Q: What does r2SCAN shifted to the HSE06 gap give for AgF₂ (I4/mcm, #140)?
A: The theoretical energy difference ΔE (absorption onset minus band gap) is 0.09 eV, the threshold energy for direct absorption of 10 per micrometer is 1.38 eV, the direct-transition absorption coefficient α(589 nm) is 79 per μm and the ideal solar cell efficiency η (thickness L = 0.5 μm, direct absorption) is 28.8 %.

Q: What does HSE06 give for WVP₂ (Pmc2₁, #26)?
A: The density of states N(E) averaged over approximately E_F ± 0.2 eV is 0.438 states/eV per atom.

Q: What does r²SCAN give for CuPt₂Y (P4/mmm, #123)?
A: The R at λ = 450 nm is 60 %, the R at λ = 550 nm is 57 %, the R at λ = 633 nm is 60 % and the R at λ = 650 nm is 61 %.

Q: What does r2SCAN+U give for AlNiY₂O₆ (P2₁/c, #14)?
A: The principal EFG component V_zz at the Al site is -2.60 ×10²¹ V/m², the asymmetry parameter of the electric field gradient at Al is 0.78, the Al quadrupolar coupling magnitude is 9.22 MHz and the position of the highest-frequency peak in the aluminum NQR spectrum is 2.53 MHz.

Q: What does r2SCAN+rVV10 give for SnMnCu₂Te₂Se₂ (C2, #5)?
A: The antiferromagnetic transition temperature is 31 K, the T_MF is 45 K, the Weiss temperature θ_W is -71 K and the magnon bandwidth W is 6.0 meV.

Q: What does PET-OMat-S (machine-learned potential) give for SnPt₂Mn (Fm-3m, #225)?
A: The frequency of the lowest Γ-point optical mode (negative values denote imaginary frequencies) is 47.55 cm-1.

Q: What does r2SCAN+rVV10 give for Hf₂NiGeTe₅ (R-3m, #166) (remark: the magnetic order is undecided)?
A: The largest local moment is 0.16 μB, the magnetization is 0.01 T, the absolute value of the spin polarization at E_F is 0.00 % and the lowest energy among non-FM spin configurations, referenced to FM is 0.0 meV per magnetic atom.

Q: What does r2SCAN+rVV10 give for La₈As₃PS₄ (R-3m, #166)?
A: The Drude plasma frequency is 3.96 eV, the Fermi-surface rms average of v_F is 6.75 ×10⁵ m/s, the resistivity–mean free path product (ρλ) is 22.0 ×10⁻¹⁶ Ω m², the minimum plasma frequency is 3.86 eV, the maximum plasma energy ħω_p is 4.15 eV and the figure of merit ρλ along the optimal transport axis is 20.4 ×10⁻¹⁶ Ω m².

Task: estimate the HSE06 result for BiPbPtO₆ (P312, #149).
Answer: frequency of the lowest Γ-point optical mode (negative values denote imaginary frequencies) 84.09 cm-1

Q: What does MACE-MPA-0+D3(BJ) (machine-learned potential) give for AgCaSeCl (R-3m, #166) (+3% biaxial strain in the (0001) plane)?
A: The V/N is 24.5 Å³ per atom.

Task: estimate the r²SCAN result for GaB (P-1, #2).
Answer: E_f 0.07 eV per atom

Task: estimate the r²SCAN result for Mg2PSe (Cmmm).
Answer: E_f -0.99 eV per atom